DFT results

Compound, Symmetry, Theory, Result
AgY2, I4/mmm, r2SCAN meta-GGA, D_calc 5.80 g/cm^3; ΔE vs. competing phases 33 meV atom⁻¹; atomisation energy per atom 3.89 eV per atom; DOS at the Fermi level 0.85 per eV per atom
AuBa3H5, Cmcm, r2SCAN meta-GGA, D_calc 5.42 g/cm^3; atomisation energy per atom 2.96 eV per atom